Calculated properties

DFT-HSE06 gives a Ta dopant on a Hf site (Ta_Hf) in melt-quenched amorphous O63.64La18.18Hf18.18 (remark: this method missed its lab check; a learned potential made the glass; only 2 of 6 sites gave a value) a standard deviation of the site distribution of vertical levels for the 0 to -1 transition, referenced to the valence band top of 0.20 eV.

DFT-HSE06 predicts that a Hf dopant on an Y site (Hf_Y) in melt-quenched amorphous O60Y40 (remark: this method missed its lab check; a learned potential made the glass; only 3 of 6 sites gave a value) has a standard deviation of the site distribution of vertical levels for the 0 to +1 transition, referenced to the valence band top of 0.34 eV.

DFT-HSE06 gives a Sc dopant on a Hf site (Sc_Hf) in melt-quenched amorphous O66.67Hf16.67Si16.67 (remark: this method missed its lab check; a learned potential made the glass) a standard deviation of the site distribution of vertical levels for the 0 to -1 transition, referenced to the valence band top of 0.38 eV.

DFT-HSE06 predicts that a Pt dopant on a Ga site (Pt_Ga) in melt-quenched amorphous O60Ga40 (remark: this method missed its lab check; a learned potential made the glass) has a standard deviation of the site distribution of vertical levels for the 0 to +1 transition, referenced to the valence band top of 0.31 eV, a standard deviation of the site distribution of vertical levels for the -1 to 0 transition, referenced to the valence band top of 0.30 eV, a standard deviation of the site distribution of vertical levels for the -2 to -1 transition, referenced to the valence band top of 0.71 eV and a standard deviation of the site distribution of vertical levels for the -3 to -2 transition, referenced to the valence band top of 0.70 eV.

DFT-HSE06 gives a substitutional carbon impurity at the oxygen site (CO) in melt-quenched amorphous In–Ga–Zn–O (14.3 at.% In, 14.3 at.% Ga, 14.3 at.% Zn and 57.1 at.% O) (remark: this method missed its lab check; a learned potential made the glass; only 2 of 6 sites gave a value) a standard deviation of the site distribution of vertical levels for the -1 to -2 transition, referenced to the valence band top of 0.24 eV.

DFT-HSE06 predicts that electrons trapped by the film itself in melt-quenched amorphous O66.67Te33.33 (remark: this method missed its lab check; a learned potential made the glass) has a standard deviation of the site distribution of vertical levels for the -1 to 0 transition, referenced to the valence band top of 0.50 eV, a standard deviation of the site distribution of vertical levels for the -1 to -2 transition, referenced to the valence band top of 0.44 eV and a standard deviation of the site distribution of vertical levels for the -2 to -1 transition, referenced to the valence band top of 0.19 eV.

DFT-HSE06 predicts that Mn on Si's site in amorphous Si3N4 (remark: this method missed its lab check in oxides; a learned potential made the glass) has a standard deviation of the site distribution of vertical levels for the +1 to 0 transition, referenced to the valence band top of 0.68 eV, a standard deviation of the site distribution of vertical levels for the 0 to -1 transition, referenced to the valence band top of 0.19 eV, a standard deviation of the site distribution of vertical levels for the -1 to 0 transition, referenced to the valence band top of 0.15 eV, a standard deviation of the site distribution of vertical levels for the -1 to -2 transition, referenced to the valence band top of 0.18 eV and a standard deviation of the site distribution of vertical levels for the -2 to -1 transition, referenced to the valence band top of 0.21 eV.

DFT-HSE06 predicts that an As dopant on a Ti site (As_Ti) in melt-quenched amorphous O60Sr20Ti20 (remark: this method missed its lab check; a learned potential made the glass) has a standard deviation of the site distribution of vertical levels for the 0 to +1 transition, referenced to the valence band top of 0.43 eV, a standard deviation of the site distribution of vertical levels for the 0 to -1 transition, referenced to the valence band top of 0.18 eV and a standard deviation of the site distribution of vertical levels for the -1 to 0 transition, referenced to the valence band top of 0.22 eV.